Calculated properties

According to r2SCAN+U, orthorhombic Li12MnO7 (No. 62) has a conventional cell volume (Z = 4) of 694.4 Å³.
According to r2SCAN, trigonal bismuth oxysulfide (No. 164) has a volume of the conventional unit cell of 92.58 Å³, a number of atoms in the cell of 5 and a volume per atom of 18.52 Å³.
According to PBE0, monoclinic Ba5Pb11F32 (No. 6) has a cell volume of 826.6 Å³ and a number of atoms in the cell of 48.
According to r2SCAN, tetragonal Sr2AlIrSbO3 (No. 129) has a volume of the unit cell (16 atoms) of 258.1 Å³ and a volume per atom of 16.13 Å³.
At the PBE level, rhombohedral Li2TaNbO6 (No. 146) shows a conventional cell volume (hexagonal axes, 30 atoms) of 325.2 Å³.
According to PBEsol, Mo8SiGe3 (P422) has a unit-cell volume (12 atoms) of 178.1 Å³.
At the r2SCAN+rVV10 level, orthorhombic Na5PS4F2 (No. 38) shows a volume of the unit cell of 466.6 Å³, a number of atoms in the cell of 24 and a volume per atom of 19.44 Å³.
According to r2SCAN, cubic GeTiO4 (No. 216) has a cell volume (Z = 4) of 550.8 Å³.
At the PBEsol level, cubic LiAuSb (No. 216) shows a unit cell volume (12 atoms) of 248.9 Å³ and a volume per atom of 20.74 Å³.
According to BEEF-vdW, rhombohedral K2ClBr (No. 166) has a cell volume V (hexagonal axes) of 431.8 Å³ and a number of formula units Z of 3.
According to PET-OMAD-S (machine-learned potential), Rh2IrCu3 (Amm2) has a unit-cell volume (Z = 2) of 151.8 Å³.
At the r2SCAN level, trigonal CsMgBiH6 (No. 156) shows a volume of the unit cell (9 atoms) of 179.2 Å³ and a volume per atom of 19.91 Å³.